{"formula": "YBiMg2O6", "sg": "R3", "xc": "DFT (r2SCAN)", "∂Eg/∂p [meV/GPa]": 17.1, "calculated dE_g/d ln V [eV]": -2.23, "bulk modulus B [GPa]": 130}
{"formula": "Rb2Cu(H2P2O7)2·2H2O", "sg": "P-1", "xc": "DFT (r2SCAN)", "∂Eg/∂p [meV/GPa]": -258, "calculated dE_g/d ln V [eV]": 4.39, "calculated change in the smallest direct energy gap per unit volumetric strain [eV]": 4.35, "bulk modulus B [GPa]": 17.0}
{"formula": "C4H4N6S4Zn", "sg": "P212121", "xc": "r²SCAN+rVV10", "∂Eg/∂p [meV/GPa]": -99.8, "calculated dE_g/d ln V [eV]": 1.78, "calculated change in the smallest direct energy gap per unit volumetric strain [eV]": 1.99, "bulk modulus B [GPa]": 17.8}
{"formula": "Ba2LaSbO6", "sg": "C2/m", "xc": "DFT (r2SCAN)", "∂Eg/∂p [meV/GPa]": 56.5, "calculated dE_g/d ln V [eV]": -7.21, "calculated change in the smallest direct energy gap per unit volumetric strain [eV]": -7.39, "bulk modulus B [GPa]": 128}